Calculated properties

VW4N5 (P-6m2, #187) was studied in HSE06, where its unit-cell volume equals 97.17 Å³, its number of atoms in the cell equals 10 and its volume per atom equals 9.717 Å³.
Cs2CuAs (Cmcm) was studied in HSE06, where its volume of the conventional unit cell equals 567.9 Å³ and its number of formula units Z equals 4.
AgNi2Si (Fm-3m, #225) was studied in LDA, where its conventional cell volume (16 atoms) equals 190.3 Å³.
Within PET-MAD-S 1.6 (machine-learned potential), AuCu3-type Sn3Y (Pm-3m, #221) is found to have a cell volume V (Z = 1) of 103.8 Å³ and a volume per atom of 25.94 Å³.